DFT (r2SCAN) gives Pt2ThAc in R-3m, #166 a bare conduction-electron plasma energy Ep of 4.91 eV, a lowest-energy plasmon of 2.87 eV, a transparency bandwidth above the plasmon resonance of 0.00 eV, a plasmonic figure of merit −ε′/ε″ at 633 nm of 0.13, a fraction of incident sunlight absorbed by an opaque specimen of 39 % and a daylight transmittance of a 10 nm film of 17 %. DFT (r2SCAN) predicts that SnAu3Sr in I4mm, #107 has a bare conduction-electron plasma energy Ep of 4.14 eV, a minimum Drude plasma frequency over polarization directions of 3.70 eV, a lowest-energy plasmon of 8.40 eV, a plasmonic figure of merit −ε′/ε″ at 633 nm of 0.55, a fraction of incident sunlight absorbed by an opaque specimen of 36 % and a daylight transmittance of a 10 nm film of 24 %. DFT (r2SCAN) gives Au4AgCu in Cmmm, #65 a bare conduction-electron plasma energy Ep of 8.20 eV, a minimum Drude plasma frequency over polarization directions of 7.93 eV, a plasmonic figure of merit −ε′/ε″ at 633 nm of 1.9, a fraction of incident sunlight absorbed by an opaque specimen of 20 %, a daylight transmittance of a 10 nm film of 46 % and a hyperbolic window width of 0.00 eV. DFT (r2SCAN) gives In9Ir2Sr in P6/mmm, #191 a bare conduction-electron plasma energy Ep of 2.94 eV, a minimum Drude plasma frequency over polarization directions of 2.69 eV, a lowest-energy plasmon of 12.36 eV, a plasmonic figure of merit −ε′/ε″ at 633 nm of 0.15, a fraction of incident sunlight absorbed by an opaque specimen of 40 % and a daylight transmittance of a 10 nm film of 16 %. DFT (r2SCAN) gives GaPt4La2P3 in P-4m2, #115 a bare conduction-electron plasma energy Ep of 4.07 eV, a minimum Drude plasma frequency over polarization directions of 3.31 eV, a lowest-energy plasmon of 15.32 eV, a fraction of incident sunlight absorbed by an opaque specimen of 49 %, a daylight transmittance of a 10 nm film of 31 % and a hyperbolic window width of 0.00 eV. DFT (r2SCAN) gives Cu2ZrMg in Fm-3m, #225 a bare conduction-electron plasma energy Ep of 4.34 eV, a lowest-energy plasmon of 13.63 eV, a plasmonic figure of merit −ε′/ε″ at 633 nm of 0.05, a fraction of incident sunlight absorbed by an opaque specimen of 44 %, a daylight transmittance of a 10 nm film of 34 % and an interband ε2 averaged over 800–2500 nm of 32. DFT (r2SCAN) predicts that CrMoV2 in P4/mmm, #123 has a bare conduction-electron plasma energy Ep of 5.55 eV, a minimum Drude plasma frequency over polarization directions of 4.04 eV, a lowest-energy plasmon of 11.06 eV, a fraction of incident sunlight absorbed by an opaque specimen of 37 %, a daylight transmittance of a 10 nm film of 11 % and a hyperbolic window width of 0.00 eV. DFT (r2SCAN) predicts that Al13Mn4Si4 in F-43m, #216 has a bare conduction-electron plasma energy Ep of 1.74 eV, a lowest-energy plasmon of 18.32 eV, a fraction of incident sunlight absorbed by an opaque specimen of 43 %, a daylight transmittance of a 10 nm film of 16 % and an interband ε2 averaged over 800–2500 nm of 43. DFT (r2SCAN) predicts that Al4Pd3Sr2Ge in P-4m2, #115 has a bare conduction-electron plasma energy Ep of 4.41 eV, a minimum Drude plasma frequency over polarization directions of 2.06 eV, a lowest-energy plasmon of 12.56 eV, a plasmonic figure of merit −ε′/ε″ at 633 nm of 0.75, a fraction of incident sunlight absorbed by an opaque specimen of 32 % and a daylight transmittance of a 10 nm film of 30 %. DFT (r2SCAN) gives LaCaS2 in P4/mmm, #123 a bare conduction-electron plasma energy Ep of 4.44 eV, a minimum Drude plasma frequency over polarization directions of 4.16 eV, a lowest-energy plasmon of 1.82 eV, a transparency bandwidth above the plasmon resonance of 0.06 eV, a fraction of incident sunlight absorbed by an opaque specimen of 54 % and a daylight transmittance of a 10 nm film of 82 %. DFT (r2SCAN) predicts that Mg14AlSb in P-6m2 has a bare conduction-electron plasma energy Ep of 4.72 eV, a minimum Drude plasma frequency over polarization directions of 4.47 eV, a lowest-energy plasmon of 11.74 eV, a plasmonic figure of merit −ε′/ε″ at 633 nm of 1.7, a fraction of incident sunlight absorbed by an opaque specimen of 16 % and a daylight transmittance of a 10 nm film of 18 %. DFT (r2SCAN) gives PdMnY2C in P4/mmm, #123 a bare conduction-electron plasma energy Ep of 3.22 eV, a minimum Drude plasma frequency over polarization directions of 2.76 eV, a lowest-energy plasmon of 7.00 eV, a plasmonic figure of merit −ε′/ε″ at 633 nm of 0.09, a fraction of incident sunlight absorbed by an opaque specimen of 49 % and a daylight transmittance of a 10 nm film of 40 %. DFT (r2SCAN) gives Pd2CaGeSi in P4/nmm, #129 a bare conduction-electron plasma energy Ep of 5.40 eV, a minimum Drude plasma frequency over polarization directions of 3.71 eV, a lowest-energy plasmon of 13.73 eV, a plasmonic figure of merit −ε′/ε″ at 633 nm of 1.2, a fraction of incident sunlight absorbed by an opaque specimen of 29 % and a daylight transmittance of a 10 nm film of 41 %. DFT (r2SCAN) predicts that CaRhZn4 in F-43m has a bare conduction-electron plasma energy Ep of 4.19 eV, a lowest-energy plasmon of 12.82 eV, a fraction of incident sunlight absorbed by an opaque specimen of 47 %, a daylight transmittance of a 10 nm film of 17 % and an interband ε2 averaged over 800–2500 nm of 13. DFT (r2SCAN) predicts that GaNi3 in I4/mmm, #139 has a bare conduction-electron plasma energy Ep of 5.15 eV, a minimum Drude plasma frequency over polarization directions of 4.57 eV, a lowest-energy plasmon of 17.19 eV, a plasmonic figure of merit −ε′/ε″ at 633 nm of 0.61, a fraction of incident sunlight absorbed by an opaque specimen of 34 % and a daylight transmittance of a 10 nm film of 25 %. DFT (r2SCAN) gives AlPd5 in P-62m, #189 a bare conduction-electron plasma energy Ep of 4.63 eV, a minimum Drude plasma frequency over polarization directions of 4.27 eV, a plasmonic figure of merit −ε′/ε″ at 633 nm of 0.47, a fraction of incident sunlight absorbed by an opaque specimen of 33 %, a daylight transmittance of a 10 nm film of 24 % and a hyperbolic window width of 0.00 eV.